First-principles data

With r²SCAN, we obtain for ZrRhAu₂ (space group I4̄m2, no. 119) an electrons per atom (filled shells, Zr 4d) of 3.0, a band centre from the Fermi level (filled shells, Zr 4d) of -3.10 eV, an electrons per atom (filled shells, Rh 4d) of 8.5, a band centre from the Fermi level (filled shells, Rh 4d) of -2.17 eV, an electrons per atom (filled shells, Au 5d) of 9.6 and a band centre from the Fermi level (filled shells, Au 5d) of -5.26 eV. With r²SCAN, we obtain for La₄NiSb (space group P2₁/m, no. 11) an electrons per atom (filled shells, Sb 5s) of 1.5, a band centre from the Fermi level (filled shells, Sb 5s) of -9.35 eV, an electrons per atom (filled shells, Sb 5p) of 3.7 and a band centre from the Fermi level (filled shells, Sb 5p) of -2.65 eV. Calculations on Lu₂FeB₆ (space group Pbam, no. 55) with r²SCAN yield an electrons per atom (filled shells, Lu 5d) of 2.2, a band centre from the Fermi level (filled shells, Lu 5d) of -4.48 eV, an electrons per atom (filled shells, Lu 4f) of 14, a band centre from the Fermi level (filled shells, Lu 4f) of -4.26 eV, an electrons per atom (filled shells, Fe 3d) of 6.8 and a band centre from the Fermi level (filled shells, Fe 3d) of -2.29 eV. Calculations on La₄PS₃ (space group I4/mmm, no. 139) with r2SCAN+rVV10 yield an electrons per atom (filled shells, La 5d) of 2.0, an electrons per atom (filled shells, La 4f) of 0.2, a band centre from the Fermi level (filled shells, La 4f) of -2.49 eV, an electrons per atom (filled shells, P 3p) of 3.7, a band centre from the Fermi level (filled shells, P 3p) of -2.81 eV and an electrons per atom (filled shells, S 3p) of 4.5. With r²SCAN, we obtain for YVN₂ (space group P6₃/mmc, no. 194) an electrons per atom (filled shells, Y 4d) of 1.6, a band centre from the valence band top (filled shells, Y 4d) of -4.11 eV, an electrons per atom (filled shells, V 3d) of 3.4, a band centre from the valence band top (filled shells, V 3d) of -2.68 eV, an electrons per atom (filled shells, N 2p) of 4.1 and a band centre from the valence band top (filled shells, N 2p) of -4.32 eV. With r²SCAN, we obtain for NbCrGe (space group Pnma, no. 62) an electrons per atom (filled shells, Ge 4p) of 3.1 and a band centre from the Fermi level (filled shells, Ge 4p) of -3.76 eV. With r²SCAN, we obtain for Ba₅Ta₂O₉Cl₂ (space group P6₃/mmc, no. 194) an electrons per atom (filled shells, Ba 5p) of 5.9, a band centre from the valence band top (filled shells, Ba 5p) of -10.91 eV, an electrons per atom (filled shells, Ta 5d) of 2.5, a band centre from the valence band top (filled shells, Ta 5d) of -3.14 eV, an electrons per atom (filled shells, O 2p) of 5.1 and a band centre from the valence band top (filled shells, O 2p) of -1.78 eV. With r²SCAN, we obtain for BaCu₂SnS₄ (space group P3₁21, no. 152) an electrons per atom (filled shells, Sn 5p) of 2.0, an electrons per atom (filled shells, S 3p) of 4.9 and a band centre from the valence band top (filled shells, S 3p) of -3.56 eV. Calculations on Mg₂Rh₅Ge (space group Pbam, no. 55) with r²SCAN yield an electrons per atom (filled shells, Rh 4d) of 8.5, a band centre from the Fermi level (filled shells, Rh 4d) of -2.35 eV, an electrons per atom (filled shells, Ge 4s) of 1.4, a band centre from the Fermi level (filled shells, Ge 4s) of -9.54 eV, an electrons per atom (filled shells, Ge 4p) of 2.8 and a band centre from the Fermi level (filled shells, Ge 4p) of -4.20 eV. Calculations on Sc₂Pt₉Bi (space group P4/mmm, no. 123) with r²SCAN yield an electrons per atom (filled shells, Sc 3d) of 1.8, a band centre from the Fermi level (filled shells, Sc 3d) of -3.31 eV, an electrons per atom (filled shells, Pt 5d) of 9.0, a band centre from the Fermi level (filled shells, Pt 5d) of -3.40 eV, an electrons per atom (filled shells, Bi 6s) of 1.8 and a band centre from the Fermi level (filled shells, Bi 6s) of -11.58 eV. Calculations on Sc₃Cu₄Ge₂ (space group P6̄2m, no. 189) with r²SCAN yield an electrons per atom (filled shells, Ge 4p) of 3.5 and a band centre from the Fermi level (filled shells, Ge 4p) of -2.66 eV. With r²SCAN, we obtain for SrAgAu4 (space group F-43m) an electrons per atom (filled shells, Ag 4d) of 9.9, a band centre from the Fermi level (filled shells, Ag 4d) of -4.56 eV, an electrons per atom (filled shells, Au 5d) of 9.8 and a band centre from the Fermi level (filled shells, Au 5d) of -4.80 eV. Calculations on Y(CO₃)(OH) (space group P2₁2₁2₁, no. 19) with r²SCAN yield an electrons per atom (filled shells, O 2p) of 4.8 and a band centre from the valence band top (filled shells, O 2p) of -2.81 eV. Calculations on K₂Rh₂GeO₆ (space group C2/m, no. 12) with r²SCAN yield an electrons per atom (filled shells, K 3p) of 5.9, a band centre from the valence band top (filled shells, K 3p) of -13.56 eV, an electrons per atom (filled shells, Rh 4d) of 7.3, a band centre from the valence band top (filled shells, Rh 4d) of -2.01 eV, an electrons per atom (filled shells, Ge 4s) of 0.7 and a band centre from the valence band top (filled shells, Ge 4s) of -7.81 eV. Calculations on U₂Ta₆O₁₉ (space group Cmcm, no. 63) with r2SCAN+U yield an electrons per atom (filled shells, U 6d) of 1.3, a band centre from the valence band top (filled shells, U 6d) of -5.16 eV, an electrons per atom (filled shells, U 5f) of 2.7, a band centre from the valence band top (filled shells, U 5f) of -1.06 eV, an electrons per atom (filled shells, Ta 5d) of 2.3 and a band centre from the valence band top (filled shells, Ta 5d) of -5.88 eV. Calculations on YAgPo₂ (space group P4̄2₁m, no. 113) with r2SCAN+rVV10 yield an electrons per atom (filled shells, Y 4d) of 1.9, a band centre from the valence band top (filled shells, Y 4d) of -2.75 eV, an electrons per atom (filled shells, Ag 4d) of 9.9, a band centre from the valence band top (filled shells, Ag 4d) of -4.24 eV, an electrons per atom (filled shells, Po 6p) of 4.6 and a band centre from the valence band top (filled shells, Po 6p) of -2.56 eV.